La3Pd4Zn4 (Immm) / DFT (PBE) / volume of the unit cell (22 atoms): 460.5 Å³ / volume per atom: 20.93 Å³
HgZnS2 (P3m1) / SevenNet-0 (machine-learned potential) / volume of the unit cell: 94.01 Å³ / number of formula units Z: 1
TiNb5Ge2 (Amm2, no. 38) / r2SCAN meta-GGA / volume of the unit cell (16 atoms): 270.1 Å³
YAu3O6 (R-3) / r2SCAN meta-GGA / volume of the unit cell (hexagonal axes): 386.7 Å³ / number of formula units Z: 3
Fe2PtCoNi4 (P4/mmm) / MACE-MPA-0 (machine-learned potential) / volume of the unit cell: 95.21 Å³ / number of formula units Z: 1 / volume per atom: 11.90 Å³
BP (P63/mmc, no. 194) / rev-vdW-DF2 / volume of the unit cell (4 atoms): 63.39 Å³
TaSnPtS6 (P3m1, no. 156) / rev-vdW-DF2 / volume of the unit cell: 183.5 Å³ / number of formula units Z: 1
1T-HfSe2 / r2SCAN+D3(BJ) / volume of the unit cell: 75.24 Å³ / number of atoms in the cell: 3
LiCrTe2 (P-3m1, no. 164) / r2SCAN+rVV10 / volume of the unit cell: 92.28 Å³ / number of atoms in the cell: 4
Pd2CuSn4 (R-3m, no. 166) / MACE-MPA-0 (machine-learned potential) / volume of the unit cell (hexagonal axes, 21 atoms): 453.6 Å³
KTi3Bi3Te (Fmm2) / r2SCAN meta-GGA / volume of the unit cell (64 atoms): 1692 Å³
BaLaSb (I4/mmm, no. 139) / r2SCAN+rVV10 / volume of the unit cell: 454.7 Å³ / number of formula units Z: 4